Task: estimate the MS2 result for Cr2Ru5Rh5 (Pmmm) (remark: doubtful: it includes the strain energy of another functional's geometry).
Answer: formation energy per atom 0.09 eV per atom

Q: What does r²SCAN+rVV10 give for orthophosphoric acid (P2_1/c)?
A: The formation energy per atom is -1.64 eV per atom.
When it is measured, the formation enthalpy is -1279 kJ/mol (298.15 K).

Task: estimate the r2SCAN result for VW7 (P4/mmm).
Answer: formation energy per atom -0.06 eV per atom

Q: What does r²SCAN+rVV10 give for MgZn2Te3 (Cc)?
A: The formation energy per atom is -0.68 eV per atom.

Q: What does r2SCAN give for Sr3Ag7Ga2 (R-3m)?
A: The formation energy per atom is -0.22 eV per atom.

Task: estimate the PET-OMat-S+D3(BJ) (machine-learned potential) result for CoSbS (Pca21).
Answer: formation energy per atom -0.50 eV per atom

Q: What does PBEsol give for C14 Laves phase CrBe2?
A: The formation energy per atom is -0.21 eV per atom.

Q: What does r2SCAN give for Sc2CuIn (P4/mmm)?
A: The formation energy per atom is -0.41 eV per atom.

Q: What does r2SCAN give for Sc4Ni2RhAu (R-3m)?
A: The formation energy per atom is -0.69 eV per atom.

Task: estimate the PET-OMAD-S (machine-learned potential) result for TaZr3C2N2 (Cmmm).
Answer: formation energy per atom -1.41 eV per atom

Task: estimate the MACE-MPA-0 (machine-learned potential) result for Ca3AgIn2 (P4/mmm).
Answer: formation energy per atom -0.42 eV per atom

Task: estimate the PET-MAD-S 1.6 (machine-learned potential) result for Na2SnTe3 (Cmc21).
Answer: formation energy per atom -0.67 eV per atom